Within r²SCAN, Cs2Ag2TiS4 [P42/mcm] is found to have a cell volume (Z = 2) of 509.6 Å³ and a volume per atom of 28.31 Å³.
Al2NP [R3m] was studied in SevenNet-0 (machine-learned potential), where its cell volume (hexagonal axes, Z = 3) equals 178.2 Å³.
BaSr2MgCl8 [P2/m] was studied in r2SCAN+rVV10, where its cell volume (Z = 1) equals 358.7 Å³.
Within PET-OMat-S (machine-learned potential), ordered Mg0.5Hg0.25Zn0.25Se0.25Te0.75 [Pmm2] is found to have a cell volume (8 atoms) of 256.6 Å³.
rubidium nickel chloride (RbNiCl3) [Pm-3m] was studied in r2SCAN+U, where its cell volume (Z = 1) equals 115.6 Å³ and its volume per atom equals 23.12 Å³.
Within MACE-MPA-0 (machine-learned potential), ordered Ba0.5Sr0.5Ga2 [Pmmm] is found to have a cell volume (6 atoms) of 166.3 Å³.
intermetallic RbAu4In6 [P-6m2] was studied in r²SCAN, where its cell volume (Z = 1) equals 260.2 Å³ and its volume per atom equals 23.66 Å³.
intermetallic LaGa2Al4 [Cmmm] was studied in PET-OMAD-S (machine-learned potential), where its cell volume equals 263.6 Å³ and its number of formula units Z equals 2.
Sr2MgPoO6 [R-3] was studied in r²SCAN, where its cell volume (hexagonal axes) equals 399.3 Å³ and its number of formula units Z equals 3.
Within r²SCAN, intermetallic BaPb3 [R-3m] is found to have a cell volume (hexagonal axes, Z = 9) of 1230 Å³.
Within PET-OMat-S (machine-learned potential), intermetallic Ba5Hg [C2/m] is found to have a cell volume of 658.0 Å³, a number of atoms in the cell of 12 and a volume per atom of 54.83 Å³.
CdZnSeTe [R3m] was studied in r2SCAN+rVV10, where its cell volume (hexagonal axes) equals 338.9 Å³, its number of formula units Z equals 3 and its volume per atom equals 28.24 Å³.
Within r²SCAN, intermetallic CoRh3Zn4 [Im-3m] is found to have a cell volume of 210.6 Å³ and a number of formula units Z of 2.
scandium aluminum oxide (ScAlO3) [Cm] was studied in SevenNet-l3i5 (machine-learned potential), where its cell volume (Z = 4) equals 221.0 Å³.
Within GGA-PBEsol, thortveitite-type Sc2Si2O7 is found to have a cell volume of 253.0 Å³ and a number of atoms in the cell of 22.
Within optB88-vdW, alpha-SnS is found to have a cell volume (8 atoms) of 213.4 Å³.
Within r2SCAN+rVV10, SnGeTe2 [Cm] is found to have a cell volume of 236.3 Å³ and a number of formula units Z of 2.
Within GGA-PBEsol, CsCl-type ZrRh is found to have a cell volume of 34.47 Å³ and a number of atoms in the cell of 2.
Within PET-OMat-S (machine-learned potential), intermetallic Rh3PtGa2 [P-3m1] is found to have a cell volume (Z = 1) of 87.04 Å³.
La6Ge3TeSe2 [C2/m] was studied in r2SCAN+rVV10, where its cell volume (Z = 2) equals 737.0 Å³.
K2Mg2AsBi [P4mm] was studied in PET-OMat-S (machine-learned potential), where its cell volume equals 186.4 Å³, its number of formula units Z equals 1 and its volume per atom equals 31.07 Å³.
Within r²SCAN, YSc2ZrTiN5 [R3m] is found to have a cell volume (hexagonal axes) of 350.4 Å³ and a number of atoms in the cell of 30.
Ga3AlAsSb2P [Pm] was studied in HISS+SOC, where its cell volume (8 atoms) equals 196.8 Å³.
ordered AlSb0.25P0.25As0.5 [Pm] was studied in PET-MAD-S 1.6 (machine-learned potential), where its cell volume equals 190.9 Å³, its number of atoms in the cell equals 8 and its volume per atom equals 23.86 Å³.